Calculated properties

Compound & Symmetry & Theory & Maximum M2 (longitudinal acoustic mode) [10⁻¹⁵ s³/kg] & max. Brillouin FOM (n⁷p²/ρv) [10⁻⁹ m² s/kg] & dn_avg/dP [10⁻³ per GPa] & Highest photoelastic stress coefficient [per TPa] \\
\hline
tetragonal BeGeAs2 & No. 122 & r2SCAN+rVV10 & 21.69 & 306 & -10.75 & 17.06 \\
monoclinic AgC2O2 & No. 14 & r2SCAN+rVV10 & 44.90 & 1375.8 & 19.90 & 57.71 \\
MgZn7Te8 & F-43m & r2SCAN+rVV10 & 9.50 & 25.0 & -3.10 & 31.69 \\